Simulation summary

Within DFT-PBEsol, Ti5WAu2 (P-4m2) is found to have a cell volume V of 127.1 Å³, a number of atoms in the cell of 8 and a volume per atom of 15.89 Å³.

GeI2 (P63/mmc) was studied in r²SCAN+D4, where its cell volume V equals 217.0 Å³ and its number of atoms in the cell equals 6.

Within PET-OMat-S+D3(BJ) (machine-learned potential), BiSb5Te9 (Cm) is found to have a cell volume V (30 atoms) of 970.2 Å³.

Within r²SCAN+SOC, Ti2CaBaO6 (P4/mmm) is found to have a cell volume V of 120.9 Å³ and a number of formula units Z of 1.

Cs3TaO4 (Imm2) was studied in DFT-HSE06, where its cell volume V (Z = 2) equals 434.3 Å³.

Within HISS+SOC, HfTaV (Imma) (remark: doubtful: the cells may be in different spin or electronic states, so their differences needn't come from the stated change) is found to have a cell volume V of 221.4 Å³, a number of formula units Z of 4 and a volume per atom of 18.45 Å³.

Within DFT-PBEsol, Ga2CdZnSr (C2) is found to have a cell volume V of 210.9 Å³ and a number of formula units Z of 2.

PdPt6Mg (Fm-3m) was studied in DFT (LDA), where its cell volume V (Z = 4) equals 469.3 Å³ and its volume per atom equals 14.67 Å³.